Computed values

Formula	Symmetry	Method	Remark	Result
C16 Zr2Ni	I4/mcm	B3LYP	-	unit cell volume (Z = 4) 225.5 Å³
ScY2AlGaN5	Cm	r2SCAN+D3(BJ)-ATM+SOC	-	unit cell volume (20 atoms) 277.3 Å³; volume per atom 13.86 Å³
CrPd6Ru2	Immm	PBEsol	doubtful	cell volume V (18 atoms) 252.0 Å³
La6O8(O2)	P21/c, #14	r²SCAN	-	unit cell volume 513.0 Å³; number of formula units Z 2
Na2VI4	I41/amd, #141	r2SCAN+U+rVV10	-	volume of the unit cell 1898 Å³; number of atoms in the cell 56
AlB2-type scandium diboride	-	SevenNet-0 (machine-learned potential)	-	volume of the conventional unit cell (Z = 1) 30.24 Å³
AlCrF6	Fm-3m, #225	r2SCAN+U	-	volume of the conventional unit cell (32 atoms) 406.1 Å³
Hg3CdSeTe3	Pmm2, #25	SOGGA	-	cell volume 261.0 Å³; number of formula units Z 1